| formula | symmetry | theory | calculated band gap [eV] |
|---|---|---|---|
| In2HfBr2I4 | C2/m | BEEF-vdW | 2.08 |